Simulation summary

According to DD-RSH-CAM, Cl substituting for Se (ClSe) in CsSnSe$_3$ [P$\bar{1}$, triclinic] (site 2i at 0.34 0.21 0.95) (remark: further charges may be stable) has an E(-/+) - E$_{VBM}$ of 1.96 eV and an E$_{CBM}$ - E(-/+) of 0.48 eV.

At the r²SCAN with HSE06 band edges level, H at an interstitial site (H$_\text{i}$) in La$_2$MoO$_6$ [I4$_1$/acd, tetragonal] shows an E(0/+) - E$_{VBM}$ of 2.99 eV and a donor ionization energy (0/+) of 1.01 eV.